Computed values

Within r2SCAN + SOC, electron carriers in PdP₂O₆ (Pmna, orthorhombic) (remark: The electrons are so heavy that they may hop rather than move in bands, which the calculation assumes) is found to have a Seebeck coefficient at 900 K (doping 1e+18 per cm³) of -812 μV/K, a Seebeck coefficient at 900 K (doping 1e+19 per cm³) of -613 μV/K, a Seebeck coefficient at 900 K (doping 1e+20 per cm³) of -415 μV/K and a Seebeck coefficient at 900 K (doping 1e+21 per cm³) of -213 μV/K.
Within r2SCAN, Cu₃Al₂ (R-3m, rhombohedral) is found to have a mean Bader basin volume (Cu) of 15.3 Å³ and a mean Bader basin volume (Al) of 8.5 Å³.
Within r2SCAN, Zr2Ta2FeCo (P4212) (1 + 1 superlattice) is found to have a volume of 16.7 Å³/atom.
The point defect Al_Si in SiO₂ (silica) (I-42d, tetragonal) (in the growth that favours it most) was studied in r2SCAN with HSE06 band edges (remark: further charges may be stable), where its formation energy with Fermi level in mid gap equals 0.79 eV.
C₃H₈NO₅P (P2₁/c, monoclinic) was studied in r2SCAN+rVV10, where its nearest neighbours (H–O) equals 1.01 Å, its nearest neighbours (H–N) equals 1.04 Å, its nearest neighbours (C–H) equals 1.09 Å, its nearest neighbours (C–O) equals 1.22 Å and its nearest neighbours (P–O) equals 1.51 Å.
F-43m InP(110) on Pnma PbCl2(100) was studied in r2SCAN+rVV10, where its work of separation equals 0.59 J/m², its shortest distance across equals 2.58 Å and its interface dipole equals -0.52 eV.
Sr4La2Fe2Ga2O13 (Cmmm) was studied in r2SCAN+U, where its volume equals 13.4 Å³/atom.
Within r2SCAN, Fr₂SiB₄O₉ (C2, monoclinic) is found to have a r2SCAN gap without the coupling of 5.01 eV.
Ca2CuGa7 (P4mm) was studied in r2SCAN, where its unscreened plasma energy of free electrons equals 5.10 eV, its least unscreened plasma energy over polarisations equals 2.12 eV, its lowest plasmon equals 13.42 eV, its plasmonic quality −ε1/ε2 at 633 nm equals 0.00, its sunlight absorbed by an opaque piece equals 38 % and its daylight through a 10 nm film equals 14 %.
hexagonal potassium hexafluoromanganate(IV) was studied in r2SCAN+U, where its energy of formation equals -2.94 eV/atom.
Hg₃AlTe₃Br₃ (R3, rhombohedral) was studied in HSE06, where its calculated band gap equals 2.11 eV.
Ga3PTe3 (Cm) was studied in r2SCAN+rVV10, where its energy above hull equals 43 meV/atom, its cohesive energy equals 3.26 eV/atom, its density equals 5.40 g/cm³ and its formation energy with spin-orbit coupling equals -0.372 eV/atom.
Within r2SCAN+rVV10, Rb₂YInCl₆ (P2₁/c, monoclinic) is found to have an energy of formation of -2.23 eV/atom.
The P_Si–B_Si center in sinoite (disilicon dinitride oxide) was studied in r2SCAN, where its binding energy (positive if they attract) (B_Si(0) + P_Si(+1) → B_Si–P_Si(+1)) equals 0.31 eV, its binding energy (positive if they attract) (B_Si(-1) + P_Si(+1) → B_Si–P_Si(0)) equals 1.08 eV and its binding energy (positive if they attract) (B_Si(-1) + P_Si(-1) → B_Si–P_Si(-2)) equals -0.11 eV.
Within a learned potential (on structures that it relaxed and DFT didn't), Mg7Ni4V4O17 (P-1) (ion: Cu, by: interstitial, directions: 1) is found to have a migration barrier for interstitial Cu along the easiest path, by a learned potential of 3.31 eV.
Within LDA, TaSe₂ (tantalum diselenide) (R-3m, rhombohedral) is found to have a density of states within about 0.2 eV of the Fermi level of 0.510 states/eV per atom and a mean Fermi velocity of 5.517 10⁵ m/s.